Computed values

## HfVCl6 in P-31c
r²SCAN+U+rVV10 results
electron mass m* in the basal (ab) plane: 4.3 m_0
electron mass parallel to the c-axis: 48 m_0

## Na2CuInF8 in P-1
DFT (r2SCAN) results
effective mass mn* for electrons 3° away from [1−10]: 4.8 m_0
effective mass mn* for electrons 17° away from [11−1]: 45 m_0

## K2NiVS4 in Fddd
DFT (r2SCAN) results
electron effective mass along a: 10 m_0

## Cs2IrCl2F4 in I4/mmm
r²SCAN+rVV10 results
electron mass m* in the basal (ab) plane: 44 m_0
electron mass parallel to the c-axis: 35 m_0

## RbKP3 in Fmmm
r²SCAN+rVV10 results
electron mass parallel to the c-axis: 0.36 m_0
me* along b: 1.0 m_0
electron effective mass along a: 2.1 m_0

## Ba2Ag5BiS6 in C2/m
DFT (r2SCAN) results
me* along b: 0.24 m_0
electron effective mass along a: 2.0 m_0

## C3S8 in P-1
r²SCAN+rVV10 results
me* at 5° from a: 1.1 m_0
effective mass mn* for electrons 14° away from [01−1]: 2.3 m_0
effective mass mn* for electrons 7° away from [111]: 8.6 m_0

## CrCm2O6 in C2/c
DFT (r2SCAN) results
me* along b: 2.7 m_0
electron mass parallel to the c-axis: 6.2 m_0